Simulation summary

| formula | space group | theory | result |
|---|---|---|---|
| KSiF5 | Imm2 | HSE | theoretical least direct gap 9.05 eV; theoretical band gap with spin-orbit coupling 9.05 eV |
| CaVO3 | P-1 | GW (G0W0@HSE06) | theoretical least direct gap 1.54 eV; theoretical band gap with spin-orbit coupling 1.47 eV; quasiparticle weight at valence top 0.73; quasiparticle weight at conduction bottom 0.74 |
| C10H12Cl2CuO6 | C2/c | HSE | theoretical least direct gap 2.08 eV |
| F2 Mn1 N2 | C2/m | HSE | theoretical least direct gap 5.26 eV |
| Cr2 Ni3 O24 P6 Ti1 | R3 | HSE | theoretical least direct gap 0.07 eV |
| Rb4P21I | Cmcm | HSE | theoretical least direct gap 1.99 eV; theoretical band gap with spin-orbit coupling 1.90 eV; theoretical least direct gap with spin-orbit coupling 1.99 eV |
| orthorhombic cesium sulphate | - | HSE | theoretical least direct gap 7.04 eV; theoretical band gap with spin-orbit coupling 7.02 eV |
| Sr2BiPtO6 (strontium bismuth platinum oxide) | C2/m | HSE | theoretical least direct gap 1.85 eV |
| AgGa2AsSe2 | I-4m2 | HSE | theoretical least direct gap 0.87 eV; theoretical band gap with spin-orbit coupling 0.78 eV |
| SrCa2PbBr8 | P2/m | HSE | theoretical least direct gap 4.70 eV; theoretical band gap with spin-orbit coupling 3.84 eV; theoretical least direct gap with spin-orbit coupling 3.91 eV |
| C7H6N4O2 | P21/c | HSE | theoretical least direct gap 3.35 eV; theoretical band gap with spin-orbit coupling 3.35 eV |
| CuP2O6 (cupric metaphosphate) | C2/c | HSE | theoretical least direct gap 4.77 eV |
| Rb2TlUCl8 (rubidium thallium uranium chloride) | P2/m | HSE | theoretical least direct gap 1.41 eV |
| Al1 C1 O1 Sc1 | P63mc | HSE | theoretical least direct gap 3.47 eV; density 3.59 g/cm³; energy above competing phases -30 meV/atom |
| BaI4 (barium iodide) | P-1 | r²SCAN+rVV10 | theoretical least direct gap 1.79 eV; theoretical band gap with spin-orbit coupling 1.61 eV |
| C6H15ClN4O2 | P1 | HSE | theoretical least direct gap 6.59 eV; theoretical band gap with spin-orbit coupling 6.53 eV |
| C16H24AgKN4O12 | I4/m | HSE | theoretical least direct gap 3.41 eV; theoretical band gap with spin-orbit coupling 3.42 eV |
| In2 O1 Rb2 Sb2 | C2/m | HSE | theoretical least direct gap 1.24 eV; theoretical band gap with spin-orbit coupling 0.99 eV; theoretical least direct gap with spin-orbit coupling 1.15 eV |
| alpha-trizinc diphosphate | - | GW (G0W0@r²SCAN) | theoretical least direct gap 6.94 eV; quasiparticle weight at valence top 0.80; quasiparticle weight at conduction bottom 0.86; theoretical band gap with spin-orbit coupling 6.94 eV; theoretical least direct gap with spin-orbit coupling 6.94 eV |
| LaCeAl2O6 (lanthanum cerium aluminum oxide) | R32 | HSE | theoretical least direct gap 3.59 eV |
| MgCd3Se4 (magnesium cadmium selenide) | P-43m | HSE | theoretical least direct gap 2.04 eV |
| InGaTeO6 | P42nm | HSE | theoretical least direct gap 2.72 eV; theoretical band gap with spin-orbit coupling 2.72 eV |
| Cs2U3PuO12 (cesium uranium plutonium oxide) | R-3m | r²SCAN+U | theoretical least direct gap 1.81 eV; theoretical band gap with spin-orbit coupling 1.47 eV |
| K2CaSi2O5(CO3) | P6322 | HSE | theoretical least direct gap 5.75 eV; theoretical band gap with spin-orbit coupling 5.75 eV |